According to HSE12s, kesterite-type CZTS (uniaxial [001] strain of +2%) has a lowest zone-centre optic mode frequency (negative when imaginary) of 76.03 cm-1.

At the PET-MAD-S 1.6 (machine-learned potential) level, Nb5Cd in Cmmm shows a lowest zone-centre optic mode frequency (negative when imaginary) of 67.10 cm-1.

According to DFT-PBEsol, L12 NiPt3 has a lowest zone-centre optic mode frequency (negative when imaginary) of 123.6 cm-1.

At the DFT-r2SCAN level, TaRuCo in P6_3/mmc, hexagonal (uniaxial [0001] strain of +1.5%) shows a lowest zone-centre optic mode frequency (negative when imaginary) of 93.38 cm-1.

At the DFT-r2SCAN level, HfWSi2C4 in P3m1 shows a lowest zone-centre optic mode frequency (negative when imaginary) of 59.49 cm-1.

At the MACE-MPA-0 (machine-learned potential) level, Mg3RhGa2 in Immm, orthorhombic (uniaxial [100] strain of +2%, laterally clamped) (remark: doubtful: it relaxed to a cell whose proportions differ from the given one's by over 8%) shows a lowest zone-centre optic mode frequency (negative when imaginary) of 70.20 cm-1.

At the DFT-PBEsol level, FePtPdNi5 in P4/mmm, tetragonal shows a lowest zone-centre optic mode frequency (negative when imaginary) of 117.3 cm-1.

According to DFT-r2SCAN, YGeS in P4/nmm, tetragonal has a lowest zone-centre optic mode frequency (negative when imaginary) of 78.98 cm-1.